First-principles data

According to r2SCAN, YMnInS3 (space group Cmcm) has a largest local spin moment inside an integration sphere of 3.98 Bohr magnetons.
According to r2SCAN, HfV2 (space group I4122, No. 98) has a largest local spin moment inside an integration sphere of 1.07 Bohr magnetons and a stabilization energy of the best altermagnetic state over the best competing magnetic state of -1.3 meV per magnetic atom.
At the r2SCAN level, Sc3FeC3 (space group Cmcm, No. 63) shows a largest local spin moment inside an integration sphere of 1.48 Bohr magnetons.
At the r²SCAN+rVV10 level, LiCmPo2 (space group R-3m, No. 166) shows a largest local spin moment inside an integration sphere of 6.87 Bohr magnetons.
At the r2SCAN level, La2Co5Zn5 (space group Pmmm, No. 47) shows a largest local spin moment inside an integration sphere of 1.90 Bohr magnetons.
At the r²SCAN+rVV10 level, Rb2RuCl4F2 (space group C2/m) shows a largest local spin moment inside an integration sphere of 1.14 Bohr magnetons.
At the r2SCAN level, YMnNi2 (space group R-3m) shows a largest local spin moment inside an integration sphere of 3.51 Bohr magnetons.
At the r²SCAN+U level, MgNiP2O7 (space group P-1) shows a largest local spin moment inside an integration sphere of 1.71 Bohr magnetons.
According to r2SCAN, Sc3ZrSn2 (space group P-4m2, No. 115) has a largest local spin moment inside an integration sphere of 0.58 Bohr magnetons.
At the r2SCAN level, Gd3ONTe2 (space group Pnma) shows a largest local spin moment inside an integration sphere of 6.86 Bohr magnetons and a stabilization energy of the best altermagnetic state over the best competing magnetic state of -0.8 meV per magnetic atom.
At the r²SCAN+rVV10 level, Na2PaPo3 (space group C2/m, No. 12) shows a largest local spin moment inside an integration sphere of 1.11 Bohr magnetons.
According to r2SCAN, Y2FeCuC (space group P4/mmm, No. 123) has a largest local spin moment inside an integration sphere of 1.92 Bohr magnetons.
According to r²SCAN+rVV10, C5H5CoN5O3 (space group P-1, No. 2) has a largest local spin moment inside an integration sphere of 2.55 Bohr magnetons.
According to r²SCAN+U, Ba4MnSb3O12 (space group Im-3m, No. 229) has a largest local spin moment inside an integration sphere of 4.20 Bohr magnetons.
At the r²SCAN+rVV10 level, CrTaS4 (space group P2/m, No. 10) shows a largest local spin moment inside an integration sphere of 2.63 Bohr magnetons.
According to r2SCAN, Mg14CrGa (space group P-6m2, No. 187) has a largest local spin moment inside an integration sphere of 4.09 Bohr magnetons.